With r²SCAN, we obtain for GaNiLi2 [F-43m] a total spin moment of 0.00 μB per formula unit. Calculations on PtNi2MnN [P4/mmm] with r²SCAN yield a magnetic moment of 0.7 μB/formula unit. With r2SCANh, we obtain for Bi2Ti2O7 (bismuth pyrotitanate) [P41] a net magnetic moment of 0.00 μB per formula unit. With r²SCAN, we obtain for SmBiO4 [P21/c] (remark: 4f moments left out) a total magnetic moment of 0.00 μB per formula unit. Calculations on GeSi5 [I-4m2] with r2SCAN+rVV10 yield a magnetic moment of 0.00 μB/formula unit. With HSE, we obtain for rock-salt CaSe [Fm-3m] a net moment per formula unit of 0.00 μB. Calculations on cubic dicalcium stannide [Fm-3m] with r2SCAN+rVV10 yield a net magnetic moment per formula unit of 0.00 μB. Calculations on ScIn3O3 [P4/mmm] with r²SCAN yield a net magnetic moment of 0.00 μB per formula unit. With GGA-PBEsol, we obtain for Sn4IrHf [P4/nbm] a magnetic moment per formula unit of 0.00 μB. Calculations on AlGaGd2O6 [R-3] with PBEsol+U (remark: other calculations of this phase find no net moment) yield a net magnetic moment per formula unit of 14.0 μB. With r2SCAN+rVV10, we obtain for Bi2Sn2Te5 [P-3m1] a magnetic moment per formula unit of 0.00 μB. With r²SCAN, we obtain for FeAg2LiF6 [P21/c] (remark: another spin order may be lower) a magnetic moment of 5.0 μB per formula unit.